Computed values

We ran r²SCAN+rVV10 on the (01-11) surface plane of iron gallium fluoride FeGa2F9 in P-3m1 and found that its surface semi-local DFT electron affinity (EA) is 7.20 eV and its surface IE (semilocal DFT) is 10.13 eV. We ran r²SCAN+rVV10 on the (11-20) surface of SrPdF6 in R-3 (remark: about 0.5 eV more on a face of like energy; a learned potential puts a cut that couldn't be used 0.23 J/m² lower) and found that its surface semi-local DFT electron affinity (EA) is 6.19 eV and its surface IE (semilocal DFT) is 8.89 eV.